First-principles data

Q: What does r2SCAN+rVV10 give for cubic germanium(100) with a rhombohedral strontium nitride iodide (0001) overlayer?
A: The work of separation per unit area is 0.375 J/m², the minimum distance across the interface d_min is 2.83 angstrom and the interfacial dipole shift is -0.459 eV.

Task: estimate the r2SCAN with HSE06 band edges result for Zn_Sn in silver zinc tin sulfide (I4̄2m).
Answer: no. of unpaired electrons for defect charge 0 0.00, no. of unpaired electrons for defect charge -1 1 and no. of unpaired electrons for defect charge -2 0.00

Q: What does HSE06 give for Ptᵢ in a-Si₄₂.₈₆N₅₇.₁₄ (site-to-site average) (remark: this method missed its lab check in oxides; a learned potential made the glass; only 1 of 6 sites gave a value)?
A: The vertical level position in the gap measured from EV, charge change +2 to +3 is -0.93 eV, the +2 → +3 charge transition level below the conduction band bottom, atoms fixed in the relaxed structure of charge state +2 is 5.03 eV, the vertical level position in the gap measured from EV, charge change 0 to -1 is 4.24 eV and the 0 → -1 charge transition level below the conduction band bottom, atoms fixed in the relaxed structure of charge state 0 is 0.24 eV.

Task: estimate the r2SCAN with HSE06 band edges result for N_O in triclinic silver dimolybdate (Wyck. 2i, x/a = 0.14, y/b = 0.75, z/c = 0.84).
Answer: no. of unpaired electrons for defect charge +3 0.00, no. of unpaired electrons for defect charge +2 1, no. of unpaired electrons for defect charge +1 0.00, no. of unpaired electrons for defect charge 0 1 and no. of unpaired electrons for defect charge -1 0.00

Task: estimate the r2SCAN result for TlNiMnSe₃ (P2₁/m).
Answer: Ni-site μ_spin magnitude (incl. SOC) 0.98 μ_B, Mn-site μ_spin magnitude (incl. SOC) 3.75 μ_B, Se-site μ_spin magnitude (incl. SOC) 0.15 μ_B and net spin magnetisation including spin-orbit coupling 2.31 μB per formula unit

Task: estimate the r2SCAN result for YRuPtSi₂ (I4̄m2).
Answer: elastic modulus c11 295 GPa, elastic modulus c12 136 GPa, elastic modulus c13 98.0 GPa, elastic modulus c33 289 GPa, elastic modulus c44 99.2 GPa and elastic modulus c66 141 GPa

Q: What does PBEsol give for BeCd2Se3 (P3m1)?
A: The directionally averaged hole effective mass (harmonic mean) is 0.262 mₑ, the Hill-averaged shear modulus GH is 18.70 GPa, the Young's modulus (Voigt–Reuss–Hill average) is 50.49 GPa, the C11 is 76.15 GPa and the C12 is 39.73 GPa.

Task: estimate the N12 result for Rb₂I₃BrF₂ (I4mm).
Answer: softest optical mode frequency at q = 0 (negative if unstable) 26.97 cm-1